DFT results

[r2SCAN] Sr8TiSb in P4/nmm, tetragonal: unit cell volume = 974.8 Å³, number of formula units Z = 2